Within DFT-PBEsol, CaLaAu₄ in Imm2 (remark: without LO-TO splitting) is found to have a highest optical phonon frequency at Γ of 183 cm^-1.
Ag₂PbCl₄ in C2/m was studied in DFT-PBEsol (remark: without LO-TO splitting), where its highest optical phonon frequency at Γ equals 231 cm^-1.
V₂MoAu in P4/mmm was studied in HSEsol (remark: without LO-TO splitting), where its highest optical phonon frequency at Γ equals 301 cm^-1.
PtPdGe4 in P4/mmm (on the lattice of PtPdSn4) was studied in DFT-r2SCAN (remark: without LO-TO splitting), where its highest optical phonon frequency at Γ equals 110 cm^-1.
Au₃Ag₂In in P-6m2 (sheared by +1.5% between the [11-20] and [0001] axes) was studied in DFT-r2SCAN (remark: without LO-TO splitting), where its highest optical phonon frequency at Γ equals 159 cm^-1.
ZrPtGe in F-43m was studied in DFT-r2SCAN (remark: without LO-TO splitting), where its highest optical phonon frequency at Γ equals 211 cm^-1.
Within PET-OMat-S (machine-learned potential), SrCaIr₄Ge₄ in Cmmm ((001) in-plane biaxial strain of +1.5%, no out-of-plane cell relaxation) (remark: without LO-TO splitting) is found to have a highest optical phonon frequency at Γ of 240 cm^-1.
Within DFT-r2SCAN, Cd₂Sn₂SSe₃ in Pmm2 (same cell size and shape as Pb₂Sn₂SSe₃) (remark: without LO-TO splitting) is found to have a highest optical phonon frequency at Γ of 223 cm^-1.
Pt₄S₃Se₅ in P3m1 was studied in rVV10 (remark: without LO-TO splitting), where its highest optical phonon frequency at Γ equals 291 cm^-1.
Hf₃ScP₄ in P3m1 was studied in SevenNet-l3i5 (machine-learned potential) (remark: without LO-TO splitting), where its highest optical phonon frequency at Γ equals 354 cm^-1.
Within DFT-r2SCAN, Hf₅CuSb₃ in P6₃/mcm (remark: without LO-TO splitting) is found to have a highest optical phonon frequency at Γ of 214 cm^-1.
lanthanum ytterbium oxide (LaYbO₃) in Pnma was studied in DFT-r2SCAN (remark: without LO-TO splitting), where its highest optical phonon frequency at Γ equals 611 cm^-1.
Hf₃Zr₂S₆Se₄ in P3m1 (under an applied pressure of 1 GPa) was studied in rVV10 (remark: without LO-TO splitting), where its highest optical phonon frequency at Γ equals 327 cm^-1.
NiCo in Pm-3m was studied in DFT-HSE06 (remark: without LO-TO splitting), where its highest optical phonon frequency at Γ equals 238 cm^-1.
Within PET-OMAD-S (machine-learned potential), AgZr2Al in P4/mmm (remark: without LO-TO splitting) is found to have a highest optical phonon frequency at Γ of 321 cm^-1.
tritin tetranitride (Sn₃N₄) in R-3m was studied in DFT-PBEsol (remark: without LO-TO splitting), where its highest optical phonon frequency at Γ equals 636 cm^-1.